Simulation summary

| Compound | Method | Remark | Work function of the parted electrode [eV] |
|---|---|---|---|
| largely disordered Be₃Pb on a-Al₂O₃, with 7 O/nm² at the interface | r2SCAN | a learned potential made the glass | 4.666 |